DFT results

parkerite-type Ni3Bi2Se2 / r2SCAN+rVV10 / transport spin polarization (negative if minority spins dominate): 0.00 % / square root of the Fermi-surface average of v_F²: 5.52 10⁵ m/s / lowest intraband plasma frequency over all polarization directions: 3.12 eV / ρ × λ: 22.7 10⁻¹⁶ Ω m² / best-axis resistivity scaling figure of merit ρ0 × λ: 18.2 10⁻¹⁶ Ω m² / ρ0λ along the worst transport axis: 30.6 10⁻¹⁶ Ω m²